DFT results

1. MnSi2 [P4/mmm]: r2SCAN with spin–orbit coupling anisotropy constant K -0.46 MJ/m³, MCA energy -0.11 meV per magnetic atom
2. CrRh3Ga2 [P-3m1]: r2SCAN with spin–orbit coupling anisotropy constant K 0.38 MJ/m³, MCA energy 0.20 meV per magnetic atom
3. Sr2CoTiO6 [Fm-3m]: r2SCAN with spin–orbit coupling anisotropy constant K 0.33 MJ/m³, MCA energy 0.23 meV per magnetic atom
4. CsKRhF6 [P312]: r2SCAN with spin–orbit coupling anisotropy constant K -4.42 MJ/m³, MCA energy -5.5 meV per magnetic atom, spin-only magnetisation 0.06 T